First-principles data

AgAtCl2 (C2/m) / r²SCAN+rVV10 shifted to the HSE06 gap / long-wavelength index of refraction: 2.31 / high-frequency relative permittivity: 5.32 / RI at 589 nm: 2.55 / Δn (long-wavelength limit): 0.797 / birefringence at 589 nm: 1.116 / direct absorption edge (α = 1 μm⁻¹): 1.56 eV
PbBi₄Te₇ (P3̄m1, No. 164) / r²SCAN+rVV10 shifted to the HSE06 gap / long-wavelength index of refraction: 4.95 / high-frequency relative permittivity: 24.5 / RI at 589 nm: 7.46 / Δn (long-wavelength limit): 0.180 / birefringence at 589 nm: 1.033 / direct absorption edge (α = 1 μm⁻¹): 1.11 eV
Ca₆As₃P (P2₁/c, No. 14) / r²SCAN+rVV10 shifted to the HSE06 gap / long-wavelength index of refraction: 2.74 / high-frequency relative permittivity: 7.50 / RI at 589 nm: 3.44 / Δn (long-wavelength limit): 0.048 / birefringence at 589 nm: 0.125 / direct absorption edge (α = 1 μm⁻¹): 1.93 eV
CsK₂SbF₆ (R3, No. 146) / r²SCAN shifted to the HSE06 gap / long-wavelength index of refraction: 1.52 / high-frequency relative permittivity: 2.32 / RI at 589 nm: 1.54 / Δn (long-wavelength limit): 0.030 / birefringence at 589 nm: 0.033 / Abbe number: 43
K₂NaYCl₆ (P2₁/c, No. 14) / r²SCAN+rVV10 shifted to the HSE06 gap / long-wavelength index of refraction: 1.64 / high-frequency relative permittivity: 2.70 / RI at 589 nm: 1.66 / Δn (long-wavelength limit): 0.003 / birefringence at 589 nm: 0.004 / Abbe number: 45
C₈H₂O₄F₄·2H₂O (P2₁/c, No. 14) / r²SCAN+rVV10 shifted to the HSE06 gap / long-wavelength index of refraction: 1.68 / high-frequency relative permittivity: 2.83 / RI at 589 nm: 1.73 / Δn (long-wavelength limit): 0.274 / birefringence at 589 nm: 0.313 / Abbe number: 21
ZnFe2O4 (R3m) / r²SCAN+U shifted to the HSE06 gap / long-wavelength index of refraction: 2.16 / high-frequency relative permittivity: 4.69 / RI at 589 nm: 2.26 / Δn (long-wavelength limit): 0.051 / birefringence at 589 nm: 0.063 / Abbe number: 15; vs measured: ZnFe2O4 (franklinite, Fd-3m): refractive index 2.36 (at 589 nm)
Hf2ON2 (I4/mmm) / r²SCAN shifted to the HSE06 gap / long-wavelength index of refraction: 2.18 / high-frequency relative permittivity: 4.75 / RI at 589 nm: 2.27 / Δn (long-wavelength limit): 0.248 / birefringence at 589 nm: 0.319 / Abbe number: 17
Cs₂InP (Amm2, No. 38) / r²SCAN+rVV10 shifted to the HSE06 gap / long-wavelength index of refraction: 2.88 / high-frequency relative permittivity: 8.31 / RI at 589 nm: 2.76 / Δn (long-wavelength limit): 0.448 / birefringence at 589 nm: 1.223 / direct absorption edge (α = 1 μm⁻¹): 0.74 eV
C4H12Cl9NW3 (P-3m1) / r²SCAN+rVV10 shifted to the HSE06 gap / long-wavelength index of refraction: 2.09 / high-frequency relative permittivity: 4.37 / RI at 589 nm: 2.26 / Δn (long-wavelength limit): 0.023 / birefringence at 589 nm: 0.019 / direct absorption edge (α = 1 μm⁻¹): 1.55 eV
MgCdSe₂ (P3m1, No. 156) / r²SCAN+rVV10 shifted to the HSE06 gap / long-wavelength index of refraction: 2.50 / high-frequency relative permittivity: 6.25 / RI at 589 nm: 2.80 / Δn (long-wavelength limit): 0.140 / birefringence at 589 nm: 0.188 / direct absorption edge (α = 1 μm⁻¹): 2.05 eV
Sr4BiPI2 (P2/m) / r²SCAN+rVV10 shifted to the HSE06 gap / long-wavelength index of refraction: 2.44 / high-frequency relative permittivity: 5.93 / RI at 589 nm: 2.85 / Δn (long-wavelength limit): 0.040 / birefringence at 589 nm: 0.280 / direct absorption edge (α = 1 μm⁻¹): 1.70 eV